compound	symmetry	case	theory	result
MgZn2S3	Imm2	Mg vacancy	r2SCAN with HSE06 band edges	unpaired electrons (charge +2) 0.00; unpaired electrons (charge -1) 1; unpaired electrons (charge -2) 0.00
V12Pt3As	Pmmm, #47	-	r2SCAN	field gradient Vzz (As) 1.69 ×10²¹ V/m²; field gradient's asymmetry (As) 0.91; quadrupole coupling size (As) 12.7 MHz; highest NQR line (As) 7.16 MHz